## Al₃BC₃ (No. 185), 600 K
r²SCAN results
frequency below which heat is carried (50%): 96 cm-1
frequency below which heat is carried (90%): 246 cm-1

## R-Nb2O5 (C2/m), at 300 K
r²SCAN results
frequency below which heat is carried (50%): 85 cm-1
frequency below which heat is carried (90%): 327 cm-1

## CdZn4Se5 (I-4m2), at 300 K
r²SCAN results
frequency below which heat is carried (50%): 37 cm-1
frequency below which heat is carried (90%): 95 cm-1

## MgGaAlO₄ (No. 91), 300 K
r²SCAN results
frequency below which heat is carried (50%): 99 cm-1
frequency below which heat is carried (90%): 241 cm-1

## FePdPt2O6 (Cmmm), at 300 K
r2SCAN+U results
frequency below which heat is carried (50%): 80 cm-1
frequency below which heat is carried (90%): 186 cm-1

## ordered Mg₀.₅Zn₀.₅Se (No. 31), 300 K
r2SCAN+rVV10 results
frequency below which heat is carried (50%): 43 cm-1
frequency below which heat is carried (90%): 93 cm-1

## Li₂ZrTeO₆ (No. 146), 300 K
r²SCAN results
frequency below which heat is carried (50%): 82 cm-1
frequency below which heat is carried (90%): 169 cm-1

## Cd₄BeS₅ (No. 82), 300 K
r²SCAN results
frequency below which heat is carried (50%): 29 cm-1
frequency below which heat is carried (90%): 57 cm-1

## BaAl₂Te₂Se₂ (No. 66), 300 K
r2SCAN+rVV10 results
frequency below which heat is carried (50%): 34 cm-1
frequency below which heat is carried (90%): 131 cm-1

## AgInSiSe4 (I-4), at 600 K
r2SCAN+rVV10 results
frequency below which heat is carried (50%): 22 cm-1
frequency below which heat is carried (90%): 62 cm-1

## YZnPO (No. 166), 600 K
r²SCAN results
frequency below which heat is carried (50%): 59 cm-1
frequency below which heat is carried (90%): 137 cm-1

## lizardite-1T (Mg₃Si₂O₅(OH)₄), 300 K
r2SCAN+rVV10 results
frequency below which heat is carried (90%): 240 cm-1